Calculated properties

- barium indium aluminum oxide Ba<sub>3</sub>InAl<sub>2</sub>O<sub>8</sub> (C2/m, monoclinic): r²SCAN m<sub>e</sub>* 7.00 m_e